At the SCAN level, CrSnO2 (R-3m) shows an electronic density of states near the Fermi level (within about 0.4 eV) of 0.115 states/eV per atom, a spin polarisation of the electronic states near the Fermi level of -0.97 % and a largest on-site spin moment of 2.875 μ_B.
At the HSE level, Re replacing Mg (ReMg) in AlB2-type MgB2 (P6/mmm) (sublattice concentration 1/24) shows an electronic density of states near the Fermi level (within about 0.4 eV) of 0.169 states/eV per atom.